DFT results

| crystal | space group | functional | result |
|---|---|---|---|
| CuAgSe | No. 62 | r²SCAN | hole mass along the b-axis 0.32 m₀; c-axis hole mass m_h,c 0.86 m₀; hole effective mass along a 15 m₀ |
| VAg3SeS3 | No. 160 | r2SCAN+rVV10 | m* of holes parallel to the (001) plane 0.81 m₀; c-axis hole mass m_h,c 0.88 m₀ |